1. orthorhombic Pt$_3$Pd$_3$Ag$_3$CdIn$_2$ (Cmm2): DFT-PBEsol unit cell volume 389.8 Å³, number of atoms in the cell 24
2. monoclinic palladium diphosphide (C2/c): PET-OMat-S (machine-learned potential) unit cell volume 205.7 Å³, number of formula units Z 4
3. Cs2AlGaF8 (I4/mmm): optB88-vdW unit cell volume 383.6 Å³, number of formula units Z 2
4. tetragonal Hf$_2$NbInC (P4/mmm): DFT (LDA) unit cell volume (5 atoms) 84.33 Å³
5. rhombohedral ScSiS$_3$ (R$\bar{3}$): HSE06+D3 unit cell volume (hexagonal axes, 30 atoms) 650.2 Å³
6. Ni4ZnCuAl2 (Cmmm): DFT-r2SCAN unit cell volume 183.2 Å³, number of atoms in the cell 16
7. rhombohedral Sc$_2$InAlO$_6$ (R3): RPBE unit cell volume (hexagonal axes) 348.6 Å³, number of formula units Z 3
8. MgAl2B2O7 (R32): PET-MAD-S 1.6 (machine-learned potential) unit cell volume (hexagonal axes) 424.1 Å³, number of formula units Z 3, volume per atom 11.78 Å³
9. monoclinic C$_{24}$H$_{30}$CdN$_4$O$_{10}$S$_2$ (C2): r2SCAN+rVV10 unit cell volume (Z = 2) 1328 Å³
10. orthorhombic strontium peroxide (Immm): DFT-r2SCAN unit cell volume (Z = 8) 364.6 Å³, volume per atom 15.19 Å³
11. monoclinic CaOF (C2/m): DFT-PBEsol unit cell volume (12 atoms) 154.6 Å³
12. tetragonal bismuth oxyselenide (I4/mmm): PET-OMAD-S (machine-learned potential) unit cell volume (10 atoms) 181.9 Å³, volume per atom 18.19 Å³
13. B2 titanium aluminide (Pm$\bar{3}$m): DFT-PBEsol unit cell volume (Z = 1) 31.64 Å³
14. Ge2Si (P-62m): PET-OMat-S (machine-learned potential) unit cell volume (9 atoms) 166.0 Å³, volume per atom 18.45 Å³
15. orthorhombic SnPbZr$_2$O$_6$ (Pmm2): MACE-MPA-0 (machine-learned potential) unit cell volume (Z = 1) 151.8 Å³
16. trigonal Zr$_4$P$_3$Cl$_2$ (P$\bar{3}$m1): rev-vdW-DF2 unit cell volume (Z = 1) 180.4 Å³